Calculated properties

We ran HSE06 on PrNdGeI₂ (space group P3m1) (remark: 4f levels left out) and found that its calculated bandgap is 0.41 eV.

When La₂Y (space group R3̄m) is calculated with r²SCAN, the interband part of Im ε(ω) at a photon energy of 0.5 eV is 82, the interband part of Im ε(ω) at a photon energy of 0.75 eV is 59, the interband part of Im ε(ω) at a photon energy of 1 eV is 47, the interband part of Im ε(ω) at a photon energy of 1.25 eV is 40, the interband part of Im ε(ω) at a photon energy of 1.5 eV is 35 and the interband part of Im ε(ω) at a photon energy of 2 eV is 22.